Calculated properties

Formula, Space group, Functional, Result
CaLa2Hg3, No. 123, HSE06, cell volume V (Z = 1) 175.8 Å³
Y2AuP2O, No. 12, r2SCAN, cell volume V 448.6 Å³; number of atoms in the cell 24
Al6P2As3Sb, P3m1, PET-OMat-S (machine-learned potential), cell volume V (Z = 1) 224.6 Å³
ZnSbAs, No. 156, r2SCAN, cell volume V 64.75 Å³; number of atoms in the cell 3; volume per atom 21.58 Å³
Cs2MoBr6, Fm-3m, PBEsol, cell volume V 1192 Å³; number of atoms in the cell 36
Pt3SSe2Te3, No. 156, rVV10, cell volume V (Z = 1) 212.7 Å³; volume per atom 23.63 Å³
Sr3Pt2Si2, No. 71, r2SCAN, cell volume V (Z = 2) 361.3 Å³
Rb2GaNpCl6, No. 2, r²SCAN+rVV10, cell volume V 322.8 Å³; number of formula units Z 1